Simulation summary

Ga3Sn in Pm-3m / MS-B86bl / unit cell volume: 82.80 Å³ / number of atoms in the cell: 4
Sr2CaIn2As4 in C2/m / r2SCAN / unit cell volume (18 atoms): 494.0 Å³
perovskite SrHfS3 in Pnma / r²SCANh / unit cell volume (20 atoms): 455.4 Å³
Y3In2AlN6 in P4mm / PET-OMAD-S (machine-learned potential) / unit cell volume (Z = 1): 155.4 Å³ / volume per atom: 12.95 Å³
gupeiite (Fe3Si) / r2SCAN / unit cell volume (16 atoms): 177.6 Å³ / volume per atom: 11.10 Å³
LaSb3O9 in C222_1 / PBEsol / unit cell volume (52 atoms): 913.2 Å³
BiZnPTe in R-3m / r²SCAN+D3(BJ) / unit cell volume (hexagonal axes): 619.3 Å³ / number of atoms in the cell: 24
rocksalt SnTe in Fm-3m / PBE / unit cell volume (8 atoms): 261.6 Å³
BeHg3S4 in P-43m / r2SCAN / unit cell volume (Z = 1): 180.8 Å³ / volume per atom: 22.60 Å³
Ca2CoScO6 in P2_1/c / r²SCAN+U / unit cell volume: 222.8 Å³ / number of formula units Z: 2
ZrNbCu2 in Pmma / PBE / unit cell volume (Z = 2): 131.2 Å³ / volume per atom: 16.40 Å³
Mg6SnAl in P4/mmm / PBEsol / unit cell volume: 170.8 Å³ / number of formula units Z: 1 / volume per atom: 21.34 Å³
Sc4SnSiO4 in Cmmm / r²SCAN+rVV10 / unit cell volume: 324.2 Å³ / number of atoms in the cell: 20
HfSi3CGe3 in Pmm2 / PET-OMat-S (machine-learned potential) / unit cell volume (8 atoms): 159.6 Å³
Hf2TiN2 in C2/m / BEEF-vdW / unit cell volume (Z = 4): 263.4 Å³
Zr2NbCN2 in I4/mmm / PBEsol / unit cell volume (12 atoms): 138.9 Å³ / volume per atom: 11.58 Å³